When AuCNiY2 (P4/mmm) is calculated with MACE-MPA-0 (machine-learned potential), the softest optical mode frequency at q = 0 (negative if unstable) is 42.42 cm-1.
When Fe3Co4Ge (P4/mmm) (at 8 GPa) is calculated with PET-OMat-S (machine-learned potential), the softest optical mode frequency at q = 0 (negative if unstable) is 127.1 cm-1.